Calculated properties

crystal & symmetry & system & functional & γ$_{surf}$ [J/m2] \\
\hline
triclinic Zn$_{15}$Mg$_8$SrS$_{24}$ (10-1) surface & P1 & - & r²SCAN & 0.5 \\
Cd3In4Se9 & C2 & (10-3) surface & r2SCAN+rVV10 & 0.6 \\